Calculated properties

crystal  space group  method  remark  result
SrEu3Mg4  P4/mmm, no. 123  PET-OMat-S (machine-learned potential)  -  unit-cell volume (8 atoms) 265.0 Å³
SrMg2Cd  Fm-3m, no. 225  PBEsol  -  unit-cell volume 404.3 Å³; number of formula units Z 4
GaPO4 (gallium phosphate)  I-4, no. 82  BLYP  -  unit-cell volume 185.8 Å³; number of atoms in the cell 12
CuAlSi2N4  I-4, no. 82  r2SCANh  -  unit-cell volume (Z = 2) 156.0 Å³
Ru2B  P42/mnm  HSE06  -  unit-cell volume (6 atoms) 74.46 Å³
L21 ZrRu2Sn  -  r2SCAN-L  -  unit-cell volume 269.9 Å³; number of formula units Z 4
Sr2Ca2Sb2Se  I4/mmm  BEEF-vdW  -  unit-cell volume (Z = 2) 502.5 Å³
ZrGeO4 (zirconium germanate)  I41/amd, no. 141  PBEsol  -  unit-cell volume 281.7 Å³; number of atoms in the cell 24; volume per atom 11.74 Å³
CeYbCuTe3  Cmcm, no. 63  r2SCAN+rVV10  -  unit-cell volume (Z = 4) 701.0 Å³
KCaSb  P63/mmc, no. 194  PET-OMAD-S (machine-learned potential)  -  unit-cell volume 184.2 Å³; number of atoms in the cell 6; volume per atom 30.70 Å³
TlAlF4  I4/mcm  r2SCAN  -  unit-cell volume 329.8 Å³; number of formula units Z 4
Ba3P2O2S6  P-3m1  r2SCAN  -  unit-cell volume 320.6 Å³; number of atoms in the cell 13; volume per atom 24.66 Å³
2H-copper gallium oxide  P63/mmc, no. 194  PET-MAD-S 1.6 (machine-learned potential)  -  unit-cell volume 87.23 Å³; number of atoms in the cell 8
NaTl2F7  R-3m  r2SCAN  -  unit-cell volume (hexagonal axes, Z = 3) 412.5 Å³
Ta4Pd  Fmmm, no. 69  HISS  -  unit-cell volume (Z = 4) 347.2 Å³; volume per atom 17.36 Å³
HfVI6  C2/m, no. 12  rVV10  -  unit-cell volume (Z = 2) 591.5 Å³
TiRh2Cu  P4/mmm, no. 123  PET-OMat-S (machine-learned potential)  -  unit-cell volume (4 atoms) 55.04 Å³
ZnTe  R-3m  rVV10  -  unit-cell volume (hexagonal axes) 345.9 Å³; number of formula units Z 6; volume per atom 28.83 Å³
D019 ZrNi3  -  EAM (force field)  -  unit-cell volume (Z = 2) 102.6 Å³
YLuScAlO6  R3, no. 146  PBEsol  -  unit-cell volume (hexagonal axes) 356.4 Å³; number of formula units Z 3; volume per atom 11.88 Å³
CrNi5  P4/mmm  PBEsol  -  unit-cell volume (Z = 1) 62.70 Å³
In3Al2NAs4  R3m, no. 160  r2SCAN  -  unit-cell volume (hexagonal axes, Z = 3) 703.4 Å³; volume per atom 23.45 Å³
ScAgS2  P-421m, no. 113  r2SCAN+rVV10  -  unit-cell volume (Z = 2) 152.9 Å³
TiNi2Pt  P4/mmm, no. 123  PBEsol  -  unit-cell volume (Z = 1) 50.01 Å³; volume per atom 12.50 Å³
ordered Ag2Se0.5S0.5  R-3m, no. 166  PBEsol  -  unit-cell volume (hexagonal axes) 684.4 Å³; number of atoms in the cell 36
Th2S3 (thorium sesquisulfide)  Pnma, no. 62  r2SCAN  -  unit-cell volume (Z = 4) 469.6 Å³; volume per atom 23.48 Å³
perovskite potassium zinc fluoride  Pm-3m, no. 221  LDA  -  unit-cell volume 62.31 Å³; number of atoms in the cell 5
Ga3Sc2AlP3N3  Cm  RPBE  -  unit-cell volume 407.8 Å³; number of atoms in the cell 24; volume per atom 16.99 Å³
BaAg2HfSe4  I222, no. 23  PET-OMat-S (machine-learned potential)  -  unit-cell volume (16 atoms) 467.1 Å³
CaAg5Al2  Immm, no. 71  r2SCAN  -  unit-cell volume 313.9 Å³; number of formula units Z 2
CsNa2H2F  Immm, no. 71  SevenNet-0 (machine-learned potential)  doubtful: it relaxed to a cell whose proportions differ from the given one's by over 8%  unit-cell volume 229.7 Å³; number of formula units Z 2; volume per atom 19.14 Å³
YFe2SiP  I4mm, no. 107  SevenNet-l3i5 (machine-learned potential)  -  unit-cell volume (Z = 2) 144.2 Å³